{"formula": "TiMo3B8", "sg": "R3m", "xc": "r2SCAN", "formation enthalpy [eV atom⁻¹]": -0.57}
{"formula": "TlPb2", "sg": "P-3m1", "xc": "PBEsol", "formation enthalpy [eV atom⁻¹]": -0.01}
{"formula": "GeHfO4", "sg": "No. 141", "xc": "RPA@r2SCAN", "formation enthalpy [eV atom⁻¹]": -2.83}
{"formula": "PbMg15Te8S8", "sg": "C2", "xc": "HSEsol", "formation enthalpy [eV atom⁻¹]": -1.20}
{"formula": "LaIn(AsO4)2", "sg": "I-4", "xc": "r2SCAN", "formation enthalpy [eV atom⁻¹]": -2.04}
{"formula": "KGdSe2", "sg": "R-3m", "xc": "r2SCAN+rVV10", "formation enthalpy [eV atom⁻¹]": -2.02}
{"formula": "AuIn5Y", "sg": "No. 123", "xc": "optB88-vdW", "formation enthalpy [eV atom⁻¹]": -0.28}
{"formula": "CCr2Ga", "sg": "No. 194", "xc": "optB86b-vdW", "formation enthalpy [eV atom⁻¹]": -0.17}
{"formula": "Li3Ag3P2S8", "sg": "P1", "xc": "r2SCAN", "formation enthalpy [eV atom⁻¹]": -0.68}
{"formula": "K2Li2PtO4", "sg": "C2/m", "xc": "r2SCAN+D3(BJ)-ATM", "formation enthalpy [eV atom⁻¹]": -1.54}
{"formula": "MgAu2Al", "sg": "P63/mmc", "xc": "PET-OMat-S (machine-learned potential)", "formation enthalpy [eV atom⁻¹]": -0.52}
{"formula": "Na4S4Th", "sg": "No. 12", "xc": "r2SCAN+rVV10", "formation enthalpy [eV atom⁻¹]": -1.65}
{"formula": "Se4TiW", "sg": "No. 65", "xc": "PET-MAD-S 1.6 (machine-learned potential)", "formation enthalpy [eV atom⁻¹]": -0.65}
{"formula": "AlHfIrRu", "sg": "No. 216", "xc": "r2SCAN", "formation enthalpy [eV atom⁻¹]": -1.04}
{"formula": "Hf4NiP", "sg": "P4/mcc", "xc": "r2SCAN", "formation enthalpy [eV atom⁻¹]": -0.68}
{"formula": "N3RuTiW", "sg": "No. 174", "xc": "r2SCAN", "formation enthalpy [eV atom⁻¹]": -0.60}
{"formula": "chalcopyrite AgAlS2", "sg": "No. 122", "case": "nonmagnetic calculation", "xc": "r2SCAN+rVV10", "formation enthalpy [eV atom⁻¹]": -0.90}
{"formula": "AcNpO6Rb2", "sg": "No. 225", "xc": "r2SCAN", "formation enthalpy [eV atom⁻¹]": -2.81}
{"formula": "Ba2CuO4Sc", "sg": "No. 123", "xc": "r2SCAN", "formation enthalpy [eV atom⁻¹]": -2.80}
{"formula": "Fe6Zn", "sg": "No. 139", "xc": "r2SCAN", "formation enthalpy [eV atom⁻¹]": 0.01}
{"formula": "Mn5N", "sg": "No. 187", "xc": "PBEsol", "formation enthalpy [eV atom⁻¹]": -0.19}
{"formula": "FeNb4P", "sg": "No. 124", "xc": "r2SCAN", "formation enthalpy [eV atom⁻¹]": -0.36}
{"formula": "BIn3NP3", "sg": "No. 8", "xc": "r2SCAN", "formation enthalpy [eV atom⁻¹]": -0.04}
{"formula": "palmierite (K2O8PbS2)", "xc": "r2SCAN", "formation enthalpy [eV atom⁻¹]": -1.86}